Simulation summary

With DFT (PBEsol), we obtain for VNi in #123 a cell volume (2 atoms) of 22.85 Å³ and a volume per atom of 11.42 Å³.

With r2SCAN+rVV10, we obtain for Sr₂NpZrS₆ in #14 a cell volume of 494.8 Å³ and a number of formula units Z of 2.

Calculations on Cs2TlRuF6 in Fm-3m with DFT (r2SCAN) yield a cell volume of 799.2 Å³, a number of formula units Z of 4 and a volume per atom of 19.98 Å³.

With r2SCAN+rVV10, we obtain for Rb2SeCl6 in Fm-3m a cell volume (Z = 4) of 976.7 Å³.

With DFT (r2SCAN), we obtain for NaHf₄Os₃Au₂ in #123 a cell volume of 183.7 Å³ and a number of atoms in the cell of 10.

Calculations on MgSiO3 in Pmma with rev-vdW-DF2 yield a cell volume (Z = 2) of 110.8 Å³ and a volume per atom of 11.08 Å³.

Calculations on Ba₂BiOsO₆ in #148 with DFT (r2SCAN) yield a cell volume (hexagonal axes, 30 atoms) of 461.7 Å³ and a volume per atom of 15.39 Å³.

Calculations on TiMo₂Al in #131 with DFT (r2SCAN) yield a cell volume of 123.3 Å³, a number of atoms in the cell of 8 and a volume per atom of 15.41 Å³.

With DFT (r2SCAN), we obtain for Mn2S3 in P-31c a cell volume (20 atoms) of 367.2 Å³.

Calculations on Co3PdSi4 in R3 with WC yield a cell volume (hexagonal axes) of 275.1 Å³, a number of formula units Z of 3 and a volume per atom of 11.46 Å³.

With DFT (r2SCAN), we obtain for MgZrHg in #129 a cell volume (6 atoms) of 129.2 Å³.

With DFT-LDA, we obtain for Ag₂PbSTe₂ in #36 a cell volume (Z = 4) of 714.9 Å³.

Calculations on GaWO₄F in #15 with DFT (r2SCAN) yield a cell volume (Z = 4) of 413.3 Å³.

Calculations on YTaO₄ in #115 with DFT-LDA yield a cell volume of 65.82 Å³ and a number of atoms in the cell of 6.

With SCAN, we obtain for HfOs in Pm-3m a cell volume of 33.32 Å³ and a number of formula units Z of 1.

With DFT (r2SCAN), we obtain for Eu₂Ti₂O₇ in #12 a cell volume of 338.8 Å³ and a number of atoms in the cell of 22.

With DFT (r2SCAN), we obtain for Ni3CuAl2 in P3m1 a cell volume of 72.30 Å³, a number of atoms in the cell of 6 and a volume per atom of 12.05 Å³.

Calculations on Mg₆La₄CuAg in #42 with PET-OMAD-S (machine-learned potential) yield a cell volume of 1219 Å³ and a number of formula units Z of 4.

Calculations on Ti₅TaC₆ in #12 with DFT (r2SCAN) yield a cell volume (Z = 2) of 247.4 Å³ and a volume per atom of 10.31 Å³.

Calculations on CaRuPtSi₂ in #119 with hybrid DFT (HSE06) yield a cell volume (10 atoms) of 167.3 Å³.

With r2SCAN+D3(BJ), we obtain for GeSiSb₂Cl₂ in #25 a cell volume of 176.7 Å³, a number of formula units Z of 1 and a volume per atom of 29.45 Å³.

Calculations on CaAgP in F-43m with PET-OMat-S (machine-learned potential) yield a cell volume of 267.8 Å³ and a number of atoms in the cell of 12.

Calculations on Ca₂HfO₄ in #55 with r2SCAN+rVV10 yield a cell volume of 181.7 Å³ and a number of formula units Z of 2.

Calculations on CN₄S₃ in #1 with r2SCAN+D4 yield a cell volume of 142.3 Å³, a number of atoms in the cell of 8 and a volume per atom of 17.79 Å³.

With GFN1-xTB (tight binding), we obtain for SnPb₇Se₄Te₄ in #6 a cell volume of 437.5 Å³, a number of atoms in the cell of 16 and a volume per atom of 27.34 Å³.

Calculations on IAtCl₂ in #2 with PET-MAD-S 1.6+D3(BJ) (machine-learned potential) yield a cell volume of 278.6 Å³, a number of formula units Z of 2 and a volume per atom of 34.82 Å³.

Calculations on zinc blende GaAs in #216 with DFT (PBEsol) yield a cell volume of 181.5 Å³, a number of atoms in the cell of 8 and a volume per atom of 22.68 Å³.

With DFT (PBEsol), we obtain for ordered Al₀.₇₅In₀.₂₅ in #221 a cell volume of 74.25 Å³ and a number of atoms in the cell of 4.

Calculations on Rb₂ZnU₃S₈ in #160 with r2SCAN+rVV10 yield a cell volume (hexagonal axes) of 1335 Å³, a number of atoms in the cell of 42 and a volume per atom of 31.78 Å³.

Calculations on ZnIn2S4 in P2/m with r2SCAN+rVV10 yield a cell volume of 320.0 Å³ and a number of atoms in the cell of 14.

With DFT (PBE), we obtain for Li in Fm-3m a cell volume of 83.14 Å³ and a number of atoms in the cell of 4.

With DFT (PBEsol), we obtain for YZr₅Zn₆ in #71 a cell volume of 441.1 Å³ and a number of formula units Z of 2.